InMn₂AgSe₄ in I-4, tetragonal | HSE | calculated bandgap: 1.9 eV
Cu2SnF8 in C2/m | HSE | calculated bandgap: 4.0 eV
AlGaAg₂Te₄ in I-4, tetragonal | HSE | calculated bandgap: 1.6 eV
C₈H₄KNO₂ in P2₁/c, monoclinic | HSE | calculated bandgap: 3.8 eV
HMnOBr in Cmc2₁, orthorhombic | r²SCAN | calculated bandgap: 2.8 eV
VO in Pmmn, orthorhombic | r²SCAN+U | calculated bandgap: 2.3 eV
AuGeSiP3 in Cm | HSE | calculated bandgap: 0.0 eV
Ga₄La in I4/mmm, tetragonal | r²SCAN | calculated bandgap: 0.0 eV
AgLi₂F₆ in P2₁/c, monoclinic | HSE | calculated bandgap: 2.2 eV
Sc3CoIr2 in Cmmm | r²SCAN | calculated bandgap: 0.0 eV
Ti2VAu in P42/mmc | TPSS | calculated bandgap: 0.0 eV
Pt₄K₂SeS₅ in Cm, monoclinic, constrained to the Rb₂Pt₄SeS₅ lattice | GW (G0W0 from HSE06) | calculated bandgap: 2.5 eV